| Crystal | Symmetry | Case | Method | Remark | Substitution energy [eV] |
|---|---|---|---|---|---|
| tetragonal FrCuF3 | I4/mcm, no. 140 | Au-for-Cu substitution (Au_Cu), 1 in 6 | PBEsol | - | 1.61 |
| hexagonal Zr3N2S | P63/mmc, no. 194 | Se-for-S substitution (Se_S), 1 in 6 | r²SCAN+SOC | - | 0.98 |
| Heusler ScCu2Al | - | W-for-Sc substitution (W_Sc), 1 in 8 | N12 | doubtful: it includes the strain energy of another functional's geometry | 2.11 |
| trigonal Sc3RuGa3Ge2 | P31m, no. 157 | Ti-for-Sc substitution (Ti_Sc), 1 in 9 | PBEsol | - | 0.85 |